DFT results

At the r²SCAN level, rhombohedral Zn₂Ga₂O₅ in R3m ((10-10) in-plane biaxial strain of +3%, no out-of-plane cell relaxation) shows a mean in-plane stress, positive in tension of 10.43 GPa.